Simulation summary

Formula  Space group  Functional  Result
hexagonal Hf-Li-Zn compound HfLiZn  P-6m2  r2SCAN  unit cell volume 50.15 Å³; number of atoms in the cell 3
CaYPd5Si2  P4/mmm  r2SCAN  volume of the conventional unit cell 153.8 Å³; number of formula units Z 1